Calculated properties

A dilute Sb solute in Zr4CN3 (R-3m) was studied in r²SCAN, where its dissolution energy of antimony equals 4.17 eV, its solution enthalpy ΔH_sol of Sb at the solid solubility limit equals 4.17 eV and its relaxation volume of the Sb solute equals 5.2 Å3.
C16H15NO8 (P-1, No. 2) was studied in r2SCAN+rVV10 shifted to the HSE06 gap, where its index of refraction at 589 nm along a principal axis tilted 41° from a equals 1.69, its n at 589 nm along the indicatrix axis 38° from the crystallographic c axis equals 1.85 and its index of refraction at 589 nm along a principal axis tilted 51° from a equals 1.98.
Within r2SCAN+rVV10, TaN(10-10) [P-6m2] grown on Li2Se(110) is found to have a minimum atom–atom distance between film and substrate of 2.13 angstrom and a potential step due to the interface dipole of 0.59 eV.
Tl2CdSnSe4 (I-42m, No. 121) was studied in r2SCAN+rVV10, where its occupied Sn 5s band centre relative to the VBM equals -8.26 eV, its number of electrons in occupied 5p states per Sn atom equals 2.1, its number of electrons in occupied 4p states per Se atom equals 4.6 and its occupied Se 4p band centre relative to the VBM equals -2.39 eV.
Within r²SCAN, LaScSb (I4/mmm, No. 139) is found to have a computed band-gap energy of 0.0 eV.
SrIn4Ga2 (Cmmm, No. 65) was studied in r²SCAN (remark: elastically unstable), where its elastic stiffness C11 equals 52.5 GPa, its elastic stiffness C12 equals 38.4 GPa, its elastic stiffness C13 equals 40.5 GPa, its elastic stiffness C22 equals 63.6 GPa, its elastic stiffness C23 equals 42.5 GPa and its elastic stiffness C33 equals 42.5 GPa.
Ca2Ni3Si2 (Pmma) was studied in r²SCAN, where its plasma frequency equals 3.02 eV, its rms Fermi velocity ⟨v_F²⟩^(1/2) equals 3.21 ×10⁵ m/s, its ρλ equals 18.9 ×10⁻¹⁶ Ω m², its lowest free-carrier plasma energy equals 1.35 eV, its max. plasma freq. equals 4.12 eV and its resistivity × MFP along the best axis equals 11.1 ×10⁻¹⁶ Ω m².
Neutral antisite Sn on the Te sublattice (site 2 of 2) in Sn4S3Se3Te2 (Pm, No. 6) (periodic cell with 24 atoms) was studied in HSE06+D3(BJ), where its mean density of states in a window of roughly ±0.4 eV centred on E_F equals 0.176 states/eV per atom.
Within r²SCAN, PmTiSbO6 (P-31c, No. 163) is found to have a m*_DOS (electrons) of 4.0 m₀, an effective density of states in the conduction band at room temperature of 2e+20 cm⁻³, an energy offset of the second conduction band from the first of 0.00 eV, a hole effective mass m_h* of 5.6 m₀, a m_dh* of 14 m₀ and a hole effective density of states (Nv) at room temperature of 1.2e+21 cm⁻³.
Within r2SCAN+D3(BJ), an isolated sheet of GdSI (Pmmn, No. 59) (1-layer) is found to have a CBM effective mass of 5.55 m₀.
Ba3GeS5 (Pnma) was studied in r2SCAN+D3, where its computed band-gap energy equals 2.5 eV. In the lab, Ba3GeS5 (Pnma) shows a band gap of 3.0 eV (orthorhombic, single crystal).
a-Y0.7Al0.11Zr0.1Hf0.09OxNy (N/(N+O) = 0.12) was studied in r2SCAN+rVV10 (remark: a learned potential made the glass; this method failed its lab check; its conductivities tend to be low), where its vibrational thermal conductivity at 600 K in the Allen–Feldman model equals 1.00 W m-1 K-1.
Within r2SCAN+U, V4O9 (Cmmm, No. 65) is found to have an E_form of -2.3 eV atom⁻¹.
Antisite Se on the Zn sublattice in CdZn3Se4 (P-43m, No. 215) (at the allowed chemical potentials that minimize its formation energy) was studied in r2SCAN with HSE06 band edges (remark: further charges may be stable), where its E_form at the VBM (q = +2) equals 0.92 eV, its E_form at the VBM (q = +1) equals 1.07 eV, its E_form at the VBM (q = 0) equals 1.63 eV, its E_form at the VBM (q = -1) equals 3.42 eV and its E_form at the VBM (q = -2) equals 5.07 eV.
Hf2Zn3Ga3 (Pmmm, No. 47) was studied in r²SCAN, where its principal component of the electric field gradient at the hafnium site equals -1.10 ×10²¹ V/m², its η of the EFG at Hf equals 0.56, its magnitude of the Hf quadrupole coupling constant equals 90.0 MHz and its highest ν_NQR(Hf) equals 18.7 MHz.
Within HSE06, CsSbTeO6 (Imma, No. 74) is found to have a computed band-gap energy of 2.6 eV.
Within r2SCAN+rVV10, a-Si0.67H0.25C0.08 (ρ = 2.216 g/cm³) (remark: a learned potential made the glass) is found to have a Young's modulus E of 102.402 GPa, a mean coordination number of 3.998, a mean bond distance of 2.297 angstrom, a formation energy E_f of 0.187 eV atom⁻¹ and a pressure P of 2.517 GPa.
Within PBEsol0, BaYCuSe3 (Cmcm, No. 63) is found to have a computed band-gap energy of 2.4 eV.
Within r2SCAN+rVV10, Sr2Ca2BiSbO (I4mm, No. 107) (T = 600 K) is found to have a frequency at which the normalised accumulated lattice thermal conductivity reaches 50% of 42 1/cm and a frequency at which the normalised accumulated lattice thermal conductivity reaches 90% of 191 1/cm.
K2Sc2TiS6 (C2/m, No. 12) was studied in r²SCAN, where its energy above the ground-state hull equals 0.0 meV per atom, its atomization energy per atom equals 4.82 eV atom⁻¹ and its crystallographic density D_x equals 2.58 g/cm³.
Within r²SCAN, PtMg7 (Fm-3m, No. 225) is found to have an E_form of -0.2 eV atom⁻¹.
TlSiTe3 (R-3, No. 148) was studied in r²SCAN, where its volume equals 33 Å^3/atom.
Within r²SCAN, BaPtAl4Ge2 (R-3m, No. 166) is found to have a computed band gap in the presence of spin-orbit coupling of 0.00 eV.
Within GGA-PBEsol, MgCd2Cu (Fmmm) is found to have a mean density of states in a window of roughly ±0.4 eV centred on E_F of 0.281 states/eV per atom.
RbTl2UBr6 (R3) was studied in r2SCAN+U, where its energy above the ground-state hull equals 39 meV per atom and its crystallographic density D_x equals 4.82 g/cm³.
Ca6ZrSe8 (Fm-3m, No. 225) was studied in TASK, where its computed direct gap E_g,dir equals 2.770 eV.
Within r²SCAN, a Mo2B/AlN(000-1) Schottky junction is found to have an interface energy E_int of 2.98 J m-2.
Within r2SCAN+rVV10 shifted to the HSE06 gap, C6H15BrN3NaO3 (P31c, No. 159) is found to have a long-wavelength index of refraction of 1.64, an electronic dielectric constant of 2.70, a refractive index at 589 nm of 1.66, a Δn (long-wavelength limit) of 0.002, a birefringence (λ = 589 nm) of 0.002 and an Abbe number (ν_d) of 59.
Ba12Zn5In (Immm, No. 71) was studied in r²SCAN, where its number of electrons in occupied 5p states per In atom equals 3.5 and its occupied In 5p band center relative to the Fermi level equals -0.74 eV.
Within r²SCAN, Nb6InAl (Pm-3, No. 200) is found to have a d_NN(Nb–Nb) of 2.52 angstrom, a shortest Nb–Al bond length of 2.91 angstrom and a shortest Nb–In bond length of 2.95 angstrom.
Within r2SCAN+rVV10, K2Tl2Te2S (C2/m, No. 12) is found to have an abs. cross section per particle volume (small sphere in water, 400–700 nm) of 21 μm²/μm³ and an abs. cross section per particle volume (small sphere in water, 700–1350 nm) of 2.5 μm²/μm³.
Sr2Pt4GeAs3 (P-4m2, No. 115) was studied in r²SCAN, where its plasma frequency equals 4.25 eV, its rms Fermi velocity ⟨v_F²⟩^(1/2) equals 5.01 ×10⁵ m/s, its ρλ equals 15.1 ×10⁻¹⁶ Ω m², its lowest free-carrier plasma energy equals 2.89 eV, its max. plasma freq. equals 4.79 eV and its resistivity × MFP along the best axis equals 12.0 ×10⁻¹⁶ Ω m².